Within r2SCAN, NbCuGe (P4/nmm) is found to have an average Nb Bader charge of 0.93 e, an average Cu Bader charge of -0.09 e and an average Ge Bader charge of -0.84 e.
K$_2$SbCl$_3$F$_2$ (P2$_1$2$_1$2$_1$) was studied in r2SCAN, where its average K Bader charge equals 0.88 e, its average Sb Bader charge equals 1.97 e, its average Cl Bader charge equals -0.73 e and its average F Bader charge equals -0.78 e.
C4H12Cl4Se2Te (P21/c) was studied in r²SCAN+rVV10, where its average C Bader charge equals -0.25 e, its average H Bader charge equals 0.09 e, its average Te Bader charge equals 1.54 e, its average Se Bader charge equals 0.33 e and its average Cl Bader charge equals -0.58 e.
Pd8Pt2Al (C2/m) was studied in r2SCAN, where its average Pd Bader charge equals -0.19 e, its average Pt Bader charge equals -0.19 e and its average Al Bader charge equals 1.87 e.
Na3LaSc2Te6 (C2/m) was studied in r²SCAN+rVV10, where its average Na Bader charge equals 0.85 e, its average La Bader charge equals 1.73 e, its average Sc Bader charge equals 1.72 e and its average Te Bader charge equals -1.29 e.
Pd$_6$FeY (P4/mmm) was studied in r2SCAN, where its average Y Bader charge equals 1.73 e, its average Fe Bader charge equals 0.85 e and its average Pd Bader charge equals -0.43 e.
Within r2SCAN, ZnRh$_2$Ba (Pmmn) is found to have an average Ba Bader charge of 1.24 e, an average Rh Bader charge of -0.68 e and an average Zn Bader charge of 0.11 e.
Within r2SCAN, AuAg$_4$Ca$_5$ (P4/mmm) is found to have an average Ca Bader charge of 1.35 e, an average Ag Bader charge of -1.30 e and an average Au Bader charge of -1.53 e.